{"compound": "YCrGeO₅", "space_group": "Pbam", "method": "r2SCAN", "mean field temperature [K]": 222, "Curie Weiss temperature [K]": -221, "slowest magnon speed [km/s]": 3.8}
{"compound": "K₂MgPd₂O₆", "space_group": "C2/m", "method": "r2SCAN", "electron mass (at 19° from [10−1]) [m_e]": 1.4, "electron mass (along b) [m_e]": 1.9, "electron mass (at 8° from [101]) [m_e]": 8.1}
{"compound": "ordered Rb₁.₅K₀.₅S", "space_group": "P4̄m2", "method": "PBEsol", "hole mass (harmonic mean over directions) [m_e]": 2.493, "shear modulus (Hill average) [GPa]": 8.24, "Young's modulus (Hill average) [GPa]": 21.48, "elastic constant C11 [GPa]": 28.80, "elastic constant C12 [GPa]": 14.73}
{"compound": "Mn2Ga2C", "space_group": "P63/mmc", "method": "r2SCAN", "density [g/cm³]": 6.89, "energy above competing phases [meV/atom]": 83, "cohesive energy [eV/atom]": 4.06, "states at Fermi level [per eV per atom]": 0.37}
{"compound": "Ba₂Au₆GeSb", "space_group": "C2/m", "method": "r2SCAN", "mean Bader basin volume (Ba) [Å³]": 27.4, "mean Bader basin volume (Au) [Å³]": 26.2, "mean Bader basin volume (Ge) [Å³]": 18.4, "mean Bader basin volume (Sb) [Å³]": 27.3}
{"compound": "Fr₃RhCl₆", "space_group": "C2/m", "method": "r2SCAN+rVV10", "electron effective mass [m_e]": 1.30}
{"compound": "Nb₂Pt₂Ag₃Pd₅", "space_group": "Cm", "method": "PBEsol", "formation energy [eV/atom]": -0.29}
{"compound": "K₄MnBr₆", "space_group": "R3̄c", "method": "r2SCAN+U+rVV10", "quadrupole coupling size (Br) [MHz]": 78.5, "highest NQR line (Br) [MHz]": 39.7}
{"compound": "RaPtH₃", "space_group": "I4/mmm", "method": "r2SCAN+rVV10", "volume [Å³/atom]": 14.4}
{"compound": "MgBi₄O₈", "space_group": "P1̄", "system": "substitutional F impurity at the O site (next to 3 Bi), 1 out of 16", "method": "HSE06", "remark": "doubtful: it includes the strain energy of another functional's geometry", "substitution energy [eV]": -1.67}
{"compound": "ordered Sn₀.₅Ge₀.₅S₀.₅Te₀.₅", "space_group": "R3m", "method": "MACE-MPA-0 (machine-learned potential)", "bulk modulus [GPa]": 35}
{"compound": "AuAlTe", "space_group": "C2/m", "method": "HSE06 + spin-orbit coupling", "undoped Seebeck coefficient (best conducting, 300 K) [μV/K]": -1, "undoped Seebeck coefficient (best conducting, 600 K) [μV/K]": 0, "undoped Seebeck coefficient (best conducting, 900 K) [μV/K]": 6, "undoped Seebeck coefficient (second, 300 K) [μV/K]": 5, "undoped Seebeck coefficient (second, 600 K) [μV/K]": 13, "undoped Seebeck coefficient (second, 900 K) [μV/K]": 23}